When Mn₂SeS (P6̄m2, No. 187) is calculated with r2SCAN, the total spin moment is 0.00 μB/formula unit.
When ScB13C (Ima2) is calculated with r2SCAN, the total magnetic moment per formula unit is 0.00 μB.
We ran rev-vdW-DF2 on N₂O (Pnma, No. 62) and found that its magnetic moment per formula unit is 0.00 μB.
We ran r2SCAN on Sc2Pt3Si5 (Ibam) and found that its magnetic moment per formula unit is 0.00 μB.
We ran HSE06+D3 on YNaCs₂I₆ (Fm3̄m, No. 225) and found that its magnetic moment per formula unit is 0.00 μB.
We ran r2SCAN on ZnHg₄Hf₂ (P4/mmm, No. 123) and found that its total magnetic moment is 0.00 μB/formula unit.
We ran r2SCAN on Fe₂Pt (Fm3̄m, No. 225) (remark: another spin order may be lower) and found that its total magnetic moment is 7.07 μB/formula unit.
When Cu₄SiTe₄ (P222₁, No. 17) is calculated with HSEsol, the magnetic moment is 0.00 μB per formula unit.
When Rb2TaMnF6 (Fm-3m) is calculated with r2SCAN (remark: doubtful: a reported test of magnetic order or of stability may not show what is said of it; another spin order may be lower), the net moment is 2.0 μB per formula unit.
When InAuLa₂ (Fm3̄m, No. 225) is calculated with PBE, the net moment per formula unit is 0.21 μB.
We ran HSE06 on NaSCN (Pnma) and found that its magnetic moment is 0.00 μB per formula unit.
We ran HSE06 on RbCO₂N₄ (P1̄, No. 2) and found that its net magnetic moment is 0.00 μB per formula unit.